DFT results

We ran r²SCAN+rVV10 on Na4Ca2SnP4 (Cc) and found that its volume is 24 Å³/atom. We ran r2SCAN on SrAuIn4 (Cmcm) and found that its reflectance (450 nm) is 67 %, its reflectance (550 nm) is 68 %, its reflectance (633 nm) is 71 % and its reflectance (650 nm) is 72 %. We ran r²SCAN+SOC on SrCu4Sn (F-43m) and found that its valence spin splitting is 6 meV, its conduction spin splitting is 4 meV and its conduction spin splitting coefficient α is 0.33 eV Å. When Sc3NiGa3Si2 (P-62m) is calculated with r2SCAN, the shear modulus is 68.5 GPa, the Young's modulus is 170 GPa, the Poisson ratio is 0.24, the density is 5.23 g/cm³, the hydrostatic bulk modulus is 110 GPa and the universal anisotropy index is 0.51. We ran HSE06 on FeCo2Ni (I-4m2) (-1.6% (001) biaxial strain) and found that its calculated band gap is 0.0 eV. We ran r2SCAN on the (010) surface of Sc3Rh (Pnma) (4.2 Å slab) and found that its density of states within about 0.2 eV of the Fermi level is 0.797 states/eV per atom. When TaO(AsO4) (P4/n) is calculated with r2SCAN, the field gradient Vzz (Ta) is -17.0 ×10²¹ V/m², the field gradient's asymmetry (Ta) is 0.00, the quadrupole coupling size (Ta) is 1304 MHz, the highest NQR line (Ta) is 279 MHz, the field gradient Vzz (As) is 4.48 ×10²¹ V/m² and the field gradient's asymmetry (As) is 0.00. We ran r2SCAN on the (11-20) surface of neodymium phosphate (NdPO4) (P6222) (outermost layer a half layer of O, subsurface a half layer of O, a half layer of Nd2P2, a half layer of O, 2 O, a half layer of O and NdP, from the bulk band edges) (remark: 4f levels left out) and found that its surface ionization energy is 7.8 eV. We ran r2SCAN on TaCoNi2 (I4/mmm) and found that its sizes of spin moments (with spin-orbit coupling, Co) is 1.27 μB. When Fe5Ir4 (I4/mmm) (under +3.6% shear between [110] and [001]) is calculated with PBEsol+DMFT (remark: not the ground state), the largest lasting moment of a d shell in the paramagnet is 1.116 μB, the largest instantaneous moment of a d shell is 2.106 μB and the mass enhancement of the quasiparticles is 2.105. When BaRu4B4 (P42/n) is calculated with r2SCAN, the states at the Fermi level per eV per atom of its element (Ba 5d) is 0.33, the states at the Fermi level per eV per atom of its element (Ru 4d) is 1.24 and the states at the Fermi level per eV per atom of its element (B 2p) is 0.21. We ran r2SCAN on MoNi4P (Cmcm) and found that its formation energy is -0.3 eV/atom. When 83.7SiO2·16.3Al2O3 glass is calculated with a learned potential, the density is 2.312 g/cm³, the number density is 69.216 atoms/nm³ and the mean coordination of the cations is 4.042. We ran HSE06 on In(TeO3)Br (P21/c) and found that its calculated layer band gap is 4.61 eV. When ordered Rb0.5Li0.5NdS2 (Cmcm) is calculated with r²SCAN+rVV10, the formation energy is -2.1 eV/atom. When BaAl4Te7 (Pc) is calculated with r²SCAN+SOC, the valence spin splitting is 15 meV, the valence spin splitting coefficient α is 0.26 eV Å, the conduction spin splitting is 0.00 meV and the conduction spin splitting coefficient α is 0.30 eV Å.